formula, symmetry, functional, remark, magnetic moment [μB per formula unit]
hexagonal Ta4C3, "P6_3/mmc, #194", DFT-PBEsol, -, 0.00
Cs4KBiTaO3, Cmc21, r²SCAN+rVV10, -, 0.00
Sr8Zr7VO24, P-1, r²SCAN0, the magnetic order is undecided, 0.00
trigonal NiCoMnF6, "P312, #149", r²SCAN+U, -, 6.00
monoclinic Ta2MoBeB5, "C2, #5", DFT-r2SCAN, -, 0.00
cubic FeCo3Mn4, "Im-3m, #229", DFT-PBEsol, another spin order may be lower, 14.92
triclinic Li6Ni9FeO20, "P-1, #2", r²SCAN+U, -, 0.00
trigonal NaInTaCl6, "P-31c, #163", r²SCAN+rVV10, -, 1.00
IrCo4, I4/mmm, DFT-PBEsol, another spin order may be lower, 5.99
monoclinic B2H6, "C2/m, #12", r²SCAN+D4, -, 0.00
cubic USi3, "Pm-3m, #221", OFR2, -, 0.00
hexagonal MnCo3, "P6_3/mmc, #194", WC, -, 7.58